Calculated properties

At the PET-OMAD-S (machine-learned potential) level, HfTiB4 (P6/mmm) shows a lowest Γ-point phonon frequency excluding acoustic modes (imaginary reported as negative) of 217.9 cm-1, an average linear CTE at 300 K of 6.354 ppm/K, an α_⊥c(300 K) of 3.906 ppm/K, a CTE ∥ c at 300 K of 11.25 ppm/K, a mean Gruneisen parameter ⟨γ⟩ (300 K) of 1.478 and a heat capacity at constant pressure (300 K) of 95.04 J/(mol K).
According to PBEsol, SrSn2As2 (R-3m) has a lowest Γ-point phonon frequency excluding acoustic modes (imaginary reported as negative) of 64.08 cm-1, an average linear CTE at 300 K of 13.06 ppm/K, a mean Gruneisen parameter ⟨γ⟩ (300 K) of 1.228, a heat capacity at constant pressure (300 K) of 122.90 J/(mol K) and an entropy (298.15 K) of 209.30 J/(mol K).